Compound  Symmetry  Theory  Result
rock-salt TlBr  -  PET-OMAD-S (machine-learned potential)  conventional cell volume 281.9 Å³; number of formula units Z 4
CdZn2SSe2  Cm  LDA  conventional cell volume (Z = 2) 269.3 Å³
cubic BN  F-43m  PET-OMAD-S (machine-learned potential)  conventional cell volume (Z = 4) 46.85 Å³
monoclinic ZnCd₂HgS₃Se  Pm  Stillinger-Weber (force field)  conventional cell volume (8 atoms) 194.4 Å³
cubic NiRhAl₂  Fm-3m  r2SCAN  conventional cell volume (16 atoms) 201.8 Å³
tetragonal NbO₂Br  P4/mmm  MACE-MPA-0 (machine-learned potential)  conventional cell volume 81.81 Å³; number of formula units Z 1; volume per atom 20.45 Å³
trigonal Pb₂GeSe₂Te  P3m1  LDA  conventional cell volume (Z = 1) 161.3 Å³
CdTiWO6  P312  HSE06  conventional cell volume (9 atoms) 109.3 Å³
rhombohedral GaAl₅N₅As  R3  LDA  conventional cell volume (hexagonal axes) 429.5 Å³; number of formula units Z 3
cubic Cs₂LiRhF₆  Fm-3m  HSE06  conventional cell volume 639.7 Å³; number of formula units Z 4
4H-Ag  P6₃/mmc  PBEsol  conventional cell volume 66.67 Å³; number of atoms in the cell 4; volume per atom 16.67 Å³
rhombohedral V₂InC  R-3m  r2SCAN  conventional cell volume (hexagonal axes, Z = 3) 160.9 Å³; volume per atom 13.41 Å³